First-principles data

Calculations on Ca₂SnIrO₆ (P2₁/c) (gap: own, wavelength: 248, period: 100, width: 30, height: 150) with Meep, on r2SCAN with the gap of VASP's r2SCAN yield a wire-grid extinction ratio at 248 nm of 15.5 dB and a wire-grid transmittance at 248 nm of 59 %.
Calculations on AgAuCd₂ (Fm-3m) with Meep, on r2SCAN yield a wire-grid extinction ratio at 248 nm of 8.2 dB and a wire-grid transmittance at 248 nm of 33 %.
Calculations on WPt (Pmma) with Meep, on r2SCAN+rVV10 yield a wire-grid extinction ratio at 248 nm of 33.4 dB and a wire-grid transmittance at 248 nm of 53 %.